Within r2SCAN+rVV10, Ru(0001)/scheelite-type CaWO4(112) is found to have an interfacial distance of 1.68 Å.